[DFT (PBEsol)] SmS2 [P21/c] (remark: other calculations of this phase find no net moment): net moment = 5.13 μB per formula unit
[DFT (r2SCAN)] Hf3TiGe2 [P42/mmc]: net moment = 0.00 μB per formula unit
[DFT (r2SCAN)] cubic KAlO2: net moment = 0.00 μB per formula unit
[DFT (PBEsol)] L21 CrFe2Al (remark: other calculations of this phase find no net moment): net moment = 0.94 μB per formula unit
[DFT (r2SCAN)] CaCeBiAuO6 [Pm, no. 6]: net moment = 0.00 μB per formula unit
[r2SCAN+D4] C3O3N3Cl3 [P1, no. 1]: net moment = 0.00 μB per formula unit
[DFT (r2SCAN)] Sm3WO7 [C222_1, no. 20] (remark: 4f moments left out; the magnetic order is undecided): net moment = 1.00 μB per formula unit
[r2SCAN+U] FeF3 [Im-3]: net moment = 0.00 μB per formula unit
[DFT (r2SCAN)] LaNi2Al3 [Cmcm, no. 63]: net moment = 0.00 μB per formula unit
[optB88-vdW] CrGa [I-4m2, no. 119]: net moment = 0.00 μB per formula unit
[DFT (r2SCAN)] VNi5Cu2 [I4/mmm]: net moment = 0.00 μB per formula unit
[optB88-vdW] VMnIrAu [Pmmm, no. 47] (remark: doubtful; another spin order may be lower): net moment = 1.68 μB per formula unit
[r2SCAN+U] Sr2MnFeO6 [Fm-3m]: net moment = 7.59 μB per formula unit
[DFT (PBEsol)] TiAgIn [C2/m, no. 12]: net moment = 0.33 μB per formula unit
[revPBE] Co2FeMg [Fm-3m, no. 225]: net moment = 4.99 μB per formula unit
[r2SCAN+rVV10] SrSeO3 [P2_1/c, no. 14]: net moment = 0.00 μB per formula unit
[DFT (r2SCAN)] Hf4CoP [P6_222, no. 180]: net moment = 0.00 μB per formula unit
[DFT (PBEsol)] FeIr4 [R-3m, no. 166] (remark: another spin order may be lower): net moment = 2.39 μB per formula unit
[DFT (r2SCAN)] ScHf5Si4 [P4/m, no. 83]: net moment = 0.78 μB per formula unit
[r2SCAN+rVV10] SiAs2Te4 [P4_2/m, no. 84]: net moment = 0.00 μB per formula unit
[DFT (r2SCAN)] K2TcO4 [C2/m, no. 12]: net moment = 0.00 μB per formula unit
[DFT (r2SCAN)] ScFeRhIr [F-43m]: net moment = 4.70 μB per formula unit
[DFT (r2SCAN)] TaPd [P4/nmm, no. 129]: net moment = 0.00 μB per formula unit
[DFT (r2SCAN)] K2NiF4-type Ca2GeO4: net moment = 0.00 μB per formula unit